PBEsol gives Re3FeTiSc (R3m) a volume of the unit cell (hexagonal axes) of 280.4 Å³ and a number of atoms in the cell of 18.

PBE+D3(BJ) predicts that Re2Nb2Se7Te (Pm) has a volume of the unit cell of 248.2 Å³, a number of formula units Z of 1 and a volume per atom of 20.68 Å³.

r2SCAN+SOC predicts that PbGaZn2Li (I-4m2) has a volume of the unit cell of 211.7 Å³ and a number of formula units Z of 2.

r2SCAN predicts that cubic double perovskite NbAlSr2O6 has a volume of the unit cell (40 atoms) of 472.3 Å³ and a volume per atom of 11.81 Å³.

r2SCAN gives Co2Cu2Al (R-3m) a volume of the unit cell (hexagonal axes) of 169.0 Å³ and a number of atoms in the cell of 15.

MACE-MPA-0 (machine-learned potential) predicts that FeMn3B4 (Pc) has a volume of the unit cell (Z = 2) of 124.4 Å³.

r2SCAN predicts that IrNiFe2TaTi3As4 (Pmm2) has a volume of the unit cell (12 atoms) of 184.3 Å³.

r2SCAN gives Al3Zr5N (P63/mcm) a volume of the unit cell (18 atoms) of 330.7 Å³.

PBEsol predicts that NiCoSi (F-43m) has a volume of the unit cell of 149.4 Å³, a number of atoms in the cell of 12 and a volume per atom of 12.45 Å³.

LDA gives TiZr2S6 (P-3m1) a volume of the unit cell (Z = 1) of 154.9 Å³.

PBEsol predicts that β-Co has a volume of the unit cell (4 atoms) of 41.66 Å³.

rigid-ion Morse (force field) gives α-quartz GeO2 (P3221) a volume of the unit cell (9 atoms) of 149.6 Å³ and a volume per atom of 16.62 Å³.

r2SCAN+D3(BJ)+SOC gives VTi3C2P2 (P3m1) a volume of the unit cell of 95.68 Å³ and a number of atoms in the cell of 8.

r2SCAN predicts that Ag2MgSr (Pna21) has a volume of the unit cell (Z = 4) of 396.5 Å³.

r2SCAN+rVV10 gives ZrBaP (P4/nmm) a volume of the unit cell of 188.9 Å³ and a number of formula units Z of 2.

SevenNet-0 (machine-learned potential) predicts that ZnPb3S2Te2 (P3m1) has a volume of the unit cell (Z = 1) of 291.9 Å³ and a volume per atom of 36.49 Å³.